Simulation summary

[PBEsol] neptunium trichloride (NpCl3) (No. 176): unit cell volume = 193.9 Å³, number of atoms in the cell = 8